crystal & symmetry & method & result \\
\hline
cadmium(II) oxide & F-43m & GGA-PBEsol & unit-cell volume (Z = 4) 130.1 Å³; volume per atom 16.26 Å³ \\
Sc₄TeSe₅ & C2 & r2SCAN meta-GGA & unit-cell volume 507.3 Å³; number of formula units Z 2 \\
K2Ca8Pb3Bi2 & I4/mmm & GGA-PBE & unit-cell volume (Z = 2) 1168 Å³ \\
Pb₄Si₄C₅Ge₃ & Pm & r2SCAN meta-GGA & unit-cell volume 293.6 Å³; number of formula units Z 1 \\